| formula | space group | theory | remark | magnetic moment per formula unit [μB] |
|---|---|---|---|---|
| Ti₆AlO₃ | No. 194 | PBEsol | - | 0.00 |
| molybdenum pentafluoride (MoF₅) | No. 12 | LDA | other calculations of this phase find no net moment | 1.00 |
| Mo₂VS₃Se₃ | No. 156 | rVV10 | doubtful; another spin order may be lower | 0.61 |
| rubidium triborate (RbB₃O₅) | No. 19 | r²SCAN | - | 0.00 |
| NaAl2Ge2 | P-3m1 | r²SCAN | - | 0.00 |
| (SOF3)(BF4) | R3m | r2SCAN+rVV10 | - | 0.00 |
| Mg23RuW8O48 | P1 | r2SCANh | - | 0.00 |
| CuNaS | No. 187 | r2SCAN+rVV10 | - | 0.00 |